RbSnS3 (#2); r2SCAN+rVV10; volume: 28 Å³ per atom
LiTlZnSe2 (#12); r2SCAN shifted to the HSE06 gap; calculated onset above band gap: 0.32 eV; onset of direct absorption at 10 per μm: 3.04 eV; direct absorption at 589 nm: 0.00 per μm; efficiency of an ideal solar cell 0.5 μm thick by direct absorption: 12.8 %